Computed values

Crystal & Space group & System & Functional & Migration barrier for Au by vacancies along the easiest path, by a learned potential [eV] \\
\hline
tetragonal barium gold oxide BaAu$_{2}$O$_{2}$ & I4$_{1}$/amd & ion: Au, by: vacancy, directions: 1 & a learned potential (on structures that it relaxed and DFT didn't) & 0.89 \\